First-principles data

We ran r2SCAN+rVV10 with HSE06 band edges on an aluminum vacancy (V_{Al}) in Cu2Al2Te3S in C2 (remark: further charges may be stable) and found that its number of unpaired electrons in the 0 charge state is 3, its number of unpaired electrons in the -1 charge state is 2 and its number of unpaired electrons in the -3 charge state is 0.00.
When 1T-SnSe2 is calculated with HSE06+D3, the calculated energy band gap is 1.11 eV. In the lab, it shows a band gap of 1.0 eV.
When a neutral silver vacancy (V_{Ag}) in Ag2BeSnSe4 in I-4 (site 2a at 0 0 0, Ag-rich) is calculated with r2SCAN+rVV10, the defect formation energy without geometry optimisation is 1.04 eV.
When FeB-type LaSi is calculated with r²SCAN, the phonon contribution to the Helmholtz free energy (T = 50 K) is 30 meV atom⁻¹, the phonon contribution to the Helmholtz free energy (T = 100 K) is 26 meV atom⁻¹, the phonon contribution to the Helmholtz free energy (T = 200 K) is 7 meV atom⁻¹, the phonon contribution to the Helmholtz free energy (T = 298 K) is -24 meV atom⁻¹, the phonon contribution to the Helmholtz free energy (T = 600 K) is -160 meV atom⁻¹ and the phonon contribution to the Helmholtz free energy (T = 1000 K) is -400 meV atom⁻¹.
When TiSnF6 in P1 is calculated with r²SCAN, the formation energy from the elements is -3.20 eV/atom.
We ran HSE06+SOC on electrons in the conduction band of LiMg2Ga in Fm-3m and found that its Seebeck coefficient (1e+18 cm⁻³ doping, 900 K) is -6 μV/K, its Seebeck coefficient (1e+19 cm⁻³ doping, 900 K) is -6 μV/K, its Seebeck coefficient (1e+20 cm⁻³ doping, 900 K) is -8 μV/K and its Seebeck coefficient (1e+21 cm⁻³ doping, 900 K) is -18 μV/K.
We ran r2SCAN with HSE06 band edges on interstitial Ni in 3C-SiC in F-43m (remark: further charges may be stable) and found that its luminescence band width at 300 K for capture of an electron by the defect with charge +1 is 0.34 eV.
We ran r²SCAN on Ruddlesden–Popper Sr4Ti3O10 and found that its dE_g/dP is 11.1 meV/GPa, its calculated dE_g/d ln V is -1.81 eV, its calculated direct-gap volume deformation potential aV is -1.35 eV and its bulk modulus (K) is 163 GPa.
When MnZr2Se4 in C2/m is calculated with r²SCAN, the resistivity × MFP, worst axis is 79.3 ×10⁻¹⁶ Ω m².
We ran r²SCAN on TiO2 in Pnma and found that its single-crystal elastic constant C11 is 18.1 GPa, its single-crystal elastic constant C12 is -14.6 GPa, its single-crystal elastic constant C13 is 4.1 GPa, its single-crystal elastic constant C22 is 133 GPa, its single-crystal elastic constant C23 is 63.4 GPa and its single-crystal elastic constant C33 is 60.2 GPa.
When free holes in C12H8FeN10 in C2/m is calculated with r2SCAN+SOC, the highest power factor normalised by the relaxation time at 300 K is 15 ×10¹⁰ W/(m K² s), the highest power factor normalised by the relaxation time at 600 K is 21 ×10¹⁰ W/(m K² s) and the highest power factor normalised by the relaxation time at 900 K is 21 ×10¹⁰ W/(m K² s).
When ScSbSe in P4/nmm is calculated with rSCAN, the cell volume per atom is 24.4 Å^3/atom.
When ordered RhIn0.5Ga0.5 in P4/mmm is calculated with r²SCAN, the Re εr at 633 nm wavelength is 2.1 and the optical dielectric constant (imaginary part, 633 nm) is 15.
When Zr2C in P-31m is calculated with PET-OMat-S (machine-learned potential), the lowest optical phonon frequency at Γ (imaginary shown as negative) is 128.6 cm⁻¹.
When PdSb2S4 in P21/c is calculated with r2SCAN+rVV10, the bulk modulus B0 is 34 GPa.
We ran r²SCAN on Sc3Mg2Ni2 in Cmmm and found that its average Bader volume of Sc is 15.2 Å3, its average Bader volume of Mg is 22.6 Å3 and its average Bader volume of Ni is 22.6 Å3.
When Y4TiO4Se4 in C2/m is calculated with r²SCAN (remark: has imaginary modes), the phonon ω_min (imaginary modes negative) is -116 cm⁻¹, the maximum phonon wavenumber is 640 cm⁻¹ and the highest Γ-point LO phonon wavenumber is 640 cm⁻¹.
We ran r2SCAN+SOC on lead incorporated on the titanium sublattice (Pb_{Ti}) (7-fold site) in Ti5Se4 in I4/m (1 in 15) and found that its electronic density of states near the Fermi level (within about 0.4 eV) is 0.676 states/eV per atom.
We ran r²SCAN on YScMn2Ge2C in Cm (remark: metallic, and in good metals electrons carry most of the heat) and found that its B/G ratio is 1.63, its longitudinal sound velocity vL is 5.54 km/s, its shear-wave speed cs is 3.22 km/s, its average elastic wave velocity vm is 3.57 km/s, its characteristic Debye temperature Θ is 419 K and its minimum phonon thermal conductivity is 1.0 W m⁻¹ K⁻¹.
We ran HSE06 on F on O's site in amorphous TeO2 (mean over sites) (remark: this method missed its lab check; a learned potential made the glass) and found that its 0 → +1 charge transition level above the valence band top, atoms fixed in the relaxed structure of charge state 0 is 0.45 eV, its EC − Et, vertical transition 0 → +1 is 3.47 eV, its 0 → -1 charge transition level above the valence band top, atoms fixed in the relaxed structure of charge state 0 is 3.22 eV and its EC − Et, vertical transition 0 → -1 is 0.70 eV.
We ran r2SCAN+D3(BJ) on SbOBr2I in C2/m and found that its electronic density of states near the Fermi level (within about 0.2 eV) is 0.318 states/eV per atom.
We ran r2SCAN+rVV10 shifted to the HSE06 gap on C10H20MgO12 in P-1 and found that its direct absorption edge (α = 1 μm⁻¹) is 4.25 eV, its calculated absorption edge offset above Eg is 0.00 eV, its direct absorption edge (α = 10 μm⁻¹) is 4.59 eV, its absorption coefficient at 589 nm from direct transitions is 0.00 per μm and its ideal solar cell efficiency for a 0.5 μm thick absorber with direct absorption only is 0.0 %.
We ran r²SCAN on NbNi3Pt4 in I4/mmm and found that its resistivity × MFP, worst axis is 23.1 ×10⁻¹⁶ Ω m².
We ran r²SCAN on the 121Sb Mössbauer effect in NiCrSbO6 in P42nm and found that its antimony isomer shift referenced to InSb is 7.74 mm/s, its Sb quadrupole interaction eQV_zz is 2.85 mm/s, its antimony electric field gradient (Vzz) is 6.49 ×10²¹ V/m² and its EFG asymmetry parameter η at the Sb site is 0.98.
We ran r2SCAN+U on Ra2FeSbO6 in Fm-3m and found that its formation energy from the elements is -2.31 eV/atom.
We ran r²SCAN on a dilute Ba impurity in fluorite-type AuAl2 (remark: it replaces Al) and found that its enthalpy of solution at saturation is 4.01 eV, its volume difference relative to the pure host is 30.5 Å³ per solute atom and its strongest solute–vacancy binding energy among neighboring sites is 2.11 eV.
When Mg2ZnO3 in P4/nmm is calculated with M06-SX, the calculated energy band gap is 4.59 eV.
When a neutral tellurium vacancy (V_{Te}) (site 2 of 4) in ordered ZnS0.5Te0.5 in P3m1 (48-atom cell) is calculated with r²SCAN, the calculated largest Eg near the Fermi energy is 0.679 eV and the calculated occupied-unoccupied gap is 0.679 eV. As measured, undoped ZnS0.5Te0.5 (alloy) has a band gap of 2.36 eV.
We ran r2SCAN+rVV10 on PbTcBr6 in C2/m and found that its energy above the ground-state hull is 51 meV atom⁻¹, its atomization energy per atom is 3.03 eV/atom, its crystallographic density Dx is 4.68 g cm⁻³ and its formation energy with SOC is -0.661 eV/atom.
We ran r2SCAN+rVV10 on tetragonal TaO2(110) deposited on hexagonal MnTe(0001) (remark: this method failed a lab check: work of separation) and found that its W_sep is 1.33 J/m^2.
We ran r²SCAN on KBe2F5 in C2 and found that its VB1–VB2 splitting is 0.04 eV.
We ran r²SCAN on SrCaAgSn in F-43m and found that its 4d orbital population per Ag atom (occupied states) is 9.9, its occupied Ag 4d band center relative to the Fermi level is -4.56 eV, its 5s orbital population per Sn atom (occupied states) is 1.7, its occupied Sn 5s band center relative to the Fermi level is -6.89 eV, its 5p orbital population per Sn atom (occupied states) is 4.1 and its occupied Sn 5p band center relative to the Fermi level is -1.29 eV.